Calculated properties

tetragonal YRh$_2$Sb$_2$ in P4/nmm was studied in r2SCAN meta-GGA, where its bare intraband plasma frequency ħω_p equals 3.94 eV, its smallest principal Drude plasma energy ħω_p equals 3.67 eV, its lowest plasmon excitation energy equals 17.20 eV, its plasmonic FOM (−Re ε/Im ε) at 633 nm equals 0.11, its α$_s$ (opaque sample) equals 47 % and its visible light transmittance of a 10 nm film equals 35 %. tetragonal Sc$_4$RuAl$_3$ in P4/mmm was studied in r2SCAN meta-GGA, where its bare intraband plasma frequency ħω_p equals 3.11 eV, its smallest principal Drude plasma energy ħω_p equals 2.99 eV, its lowest plasmon excitation energy equals 14.23 eV, its α$_s$ (opaque sample) equals 46 %, its visible light transmittance of a 10 nm film equals 19 % and its width of the photon-energy range with hyperbolic dispersion equals 0.00 eV. monoclinic NaI$_2$ in C2/c was studied in r2SCAN+rVV10, where its bare intraband plasma frequency ħω_p equals 4.44 eV, its smallest principal Drude plasma energy ħω_p equals 0.02 eV, its lowest plasmon excitation energy equals 4.01 eV, its onset of interband transitions equals 6.16 eV, its transparency bandwidth above the plasmon resonance equals 2.15 eV and its plasmonic FOM (−Re ε/Im ε) at 633 nm equals 4.1. Pd4Te in P-421c was studied in r2SCAN meta-GGA, where its bare intraband plasma frequency ħω_p equals 2.67 eV, its smallest principal Drude plasma energy ħω_p equals 2.38 eV, its plasmonic FOM (−Re ε/Im ε) at 633 nm equals 0.04, its α$_s$ (opaque sample) equals 43 %, its visible light transmittance of a 10 nm film equals 28 % and its width of the photon-energy range with hyperbolic dispersion equals 0.00 eV. Ho2AlSi2 in Immm was studied in r2SCAN meta-GGA, where its bare intraband plasma frequency ħω_p equals 4.13 eV, its smallest principal Drude plasma energy ħω_p equals 3.19 eV, its lowest plasmon excitation energy equals 15.54 eV, its α$_s$ (opaque sample) equals 49 %, its visible light transmittance of a 10 nm film equals 22 % and its width of the photon-energy range with hyperbolic dispersion equals 0.00 eV. monoclinic Cu$_5$Au$_6$Ga in P2/m was studied in r2SCAN meta-GGA, where its bare intraband plasma frequency ħω_p equals 7.54 eV, its plasmonic FOM (−Re ε/Im ε) at 633 nm equals 1.7, its α$_s$ (opaque sample) equals 22 %, its visible light transmittance of a 10 nm film equals 42 %, its width of the photon-energy range with hyperbolic dispersion equals 0.00 eV and its mean imaginary part of the interband dielectric function from 800 to 2500 nm equals 29. monoclinic Li$_2$Ta$_3$N$_5$ in C2/m was studied in r2SCAN meta-GGA, where its bare intraband plasma frequency ħω_p equals 3.73 eV, its smallest principal Drude plasma energy ħω_p equals 2.58 eV, its lowest plasmon excitation energy equals 1.76 eV, its transparency bandwidth above the plasmon resonance equals 0.00 eV, its α$_s$ (opaque sample) equals 52 % and its visible light transmittance of a 10 nm film equals 60 %. orthorhombic CoNi$_3$P$_2$ in Ibam was studied in r2SCAN meta-GGA, where its bare intraband plasma frequency ħω_p equals 3.78 eV, its smallest principal Drude plasma energy ħω_p equals 2.65 eV, its lowest plasmon excitation energy equals 20.10 eV, its α$_s$ (opaque sample) equals 45 %, its visible light transmittance of a 10 nm film equals 27 % and its width of the photon-energy range with hyperbolic dispersion equals 0.00 eV.